In2AsP (space group P-4m2, #115), C-on-As substitution (C_{As})
functional: HSE06
acceptor ionization energy (−/0): 0.02 eV
(−/0) charge transition level below the CBM: 0.86 eV

AgNH3Br (space group P2_1/m, #11), (010) slab, H termination above AgNHBr, from the bulk band edges
functional: r2SCAN+rVV10
surface ionization potential: 5.51 eV